DFT results

At the r2SCAN+rVV10 level, monoclinic SbOF (P2_1/m) shows an E_f of -1.9 eV atom⁻¹.
According to r2SCAN+rVV10, monoclinic C5H2N2O6U (C2/c) has a layer exfoliation energy of 13.2 meV/Å^2, an exfoliation energy per atom of 38 meV per atom and an ionisation energy I of the free-standing layer of 7.57 eV.
According to r2SCAN with HSE06 band edges, RhSn2/gallium antimonide (100) (remark: this method failed its lab check) has an electron barrier height of 0.36 eV and a hole barrier height of 0.18 eV.
According to r2SCAN+rVV10 with HSE06 band edges, P63/mmc V2AlC(0001) on I41/amd TiO2(101) (remark: this method failed a lab check: a barrier's change between two metals on one substrate) has an electron barrier height of 0.14 eV and a hole barrier height of 3.45 eV.
According to HSE06 hybrid DFT, Al on Ga's site next to Mn on Ga's site in wurtzite GaN (P63mc) has a defect magnetic moment μ in the q = +2 state of 2 μ_B, a defect magnetic moment μ in the q = +1 state of 3 μ_B, a defect magnetic moment μ in the q = 0 state of 4 μ_B and a defect magnetic moment μ in the q = -1 state of 5 μ_B.
At the r2SCAN+rVV10 level, monoclinic SrCuInTe3 (P2_1/m) (absolute temperature 300 K) shows a lattice thermal conductivity of 1.0 W/m·K, a lattice contribution to thermal conductivity in the isotopically pure limit of 1.0 W/m·K, a phonon thermal conductivity κph in grains of size 100 nm of 0.83 W/m·K, a phonon thermal diffusivity Dph of 0.76 mm²/s, a CV of 1.36 MJ/(m³ K) and a heat-capacity-weighted anharmonic phonon linewidth as a percentage of frequency of 4.5.
According to r2SCAN meta-GGA, tetragonal Fe4Pd15Te (P4/mmm) has a Fermi-level DOS including spin-orbit effects of 0.61 per eV per atom.
According to r2SCAN meta-GGA, tetragonal Fr2In3 (I4/mmm) has a Fermi-level DOS including spin-orbit effects of 0.06 per eV per atom.
At the DFT (PBEsol) level, cubic WO2 (Fm-3m) (+1% biaxial strain parallel to (001)) shows a lowest q = 0 optical phonon frequency ν_opt (minus sign if imaginary) of -193.3 cm^-1.
According to r2SCAN meta-GGA, the (100) surface of Bi2CuSnS5 (Cmc21) (ending in Bi2CuSnS5 over Bi2CuSnS5) has a surface energy of 0.3 J m⁻².
According to HSE06 hybrid DFT, Pb2ZrTiO6 (I4mm) has a calculated VBM–CBM gap of 3.4 eV.
According to r2SCAN+rVV10, Na2TlBiBr6 (R3) has a Vzz at the Tl nucleus of 4.22 ×10²¹ V/m², a ηQ(Tl) of 0.00, a Vzz at the Bi nucleus of -1.50 ×10²¹ V/m², a ηQ(Bi) of 0.00, a Bi quadrupolar coupling constant CQ (absolute value) of 15.3 MHz and a Bi NQR frequency ν_NQR (highest line) of 2.55 MHz.
According to r2SCAN meta-GGA, tetragonal NbCoAl2 (P4/mmm) has a V/N of 14 Å³/atom.
At the r2SCAN meta-GGA level, tetragonal ordered In0.2Ga0.8P0.4Sb0.6 (I-4m2) shows a lowest q = 0 optical phonon frequency ν_opt (minus sign if imaginary) of 33.91 cm^-1.
At the r2SCAN meta-GGA level, orthorhombic Sr2PtAl (Amm2) shows a Sr 4d partial density of states at the Fermi level per eV per Sr atom of 0.53, a Pt 5d partial density of states at the Fermi level per eV per Pt atom of 0.22 and an Al 3p partial density of states at the Fermi level per eV per Al atom of 0.73.
According to r2SCAN+SOC, orthorhombic Fe2Ni (Pnma) has a spin magnetisation of 2.15 T.
According to r2SCAN meta-GGA, monoclinic ordered Sr0.5Ca0.5O2 (C2) has a single-axis rms displacement u_rms (Sr, 0 K) of 0.039 angstrom, a single-axis rms displacement u_rms (Ca, 0 K) of 0.047 angstrom and a single-axis rms displacement u_rms (O, 0 K) of 0.062 angstrom.
At the r2SCAN with the coupling to phonons level, rhombohedral BaTh3As4 (R-3m) shows a r2SCAN Sommerfeld coefficient of 9.94 mJ/(mol K²).
At the HSE06 hybrid DFT level, hexagonal Y2Zn2Te (P-6m2) shows a calculated VBM–CBM gap of 0.0 eV.
According to r2SCAN meta-GGA, trigonal Y3SiS2 (P-3m1) has a CIELAB lightness L* of 65, a CIELAB a* of 3, a colour coordinate b* of 6 and a chroma C* of 7.
At the r2SCAN meta-GGA level, tetragonal Y2Cu2Bi (P4/mbm) shows a real part ε1 of the complex permittivity for 633 nm light of 4.3 and an Im(ε) at 633 nm of 21.
At the r2SCAN shifted to the HSE06 gap level, tetragonal RbNa2TaO4 (I-42m) shows an ordinary index no at 589 nm (E ⊥ c) of 1.69 and a refractive index at 589 nm for light polarized along c of 1.70.
At the r2SCAN+rVV10 with HSE06 band edges level, Ca4Sb2O(001) with an iron diphosphide (010) overlayer shows a VBO (FeP2 relative to Ca4Sb2O) of -1.05 eV and a CBO (FeP2 relative to Ca4Sb2O) of -0.803 eV.
According to rev-vdW-DF2, tetragonal SrMg4 (110) (I4/m) (5.1-Å-thick slab) has an E_vac − EF of 3.7 eV.
According to HSE06 hybrid DFT, tetragonal CuHg2AlSe4 (102) (I-4) (Se termination above CuHg2AlSe2, from the bulk band edges) has an E_vac − E_CBM of 4.9 eV.
According to r2SCAN meta-GGA, orthorhombic CuSbS (Pmn2_1) has an E_f of -0.1 eV atom⁻¹.
According to r2SCAN+rVV10, amorphous 62.6In2O3–29.3SnO2–8.1ZrO2 (mol%) (remark: a learned potential made the glass) has a mean Born charge of In of 3.30 e, a mean Born charge of O of -2.17 e, a mean Born charge of Sn of 3.99 e and a mean Born charge of Zr of 4.88 e.
According to r2SCAN+rVV10, orthorhombic Sr2ZnBiSb (Cmc2_1) (absolute temperature 600 K) has a phononic part of the thermal conductivity for heat flow along the crystallographic a axis of 0.82 W/m·K, a lattice thermal conductivity along the b axis of 0.49 W/m·K and a phonon thermal conductivity parallel to c of 0.56 W/m·K.
At the r2SCAN shifted to the HSE06 gap level, scheelite-type KOsO4 shows a calculated absorption onset energy minus bandgap of 0.16 eV, a threshold energy for direct absorption of 10 per micrometer of 2.50 eV, a coefficient of direct absorption for 589 nm light of 0.054 per μm and an ideal solar cell efficiency for a 0.5 μm thick absorber with direct absorption only of 8.9 %.
At the r2SCAN meta-GGA level, Ra2NbF8 (Cm) shows a V/N of 17 Å³/atom.
According to r2SCAN meta-GGA, monoclinic Rb3PaO4 (P2/c) has a calculated min. direct gap (incl. SOC) of 3.45 eV.
At the r2SCAN meta-GGA level, orthorhombic NiCdGa (Amm2) shows a lowest q = 0 optical phonon frequency ν_opt (minus sign if imaginary) of 52.68 cm^-1.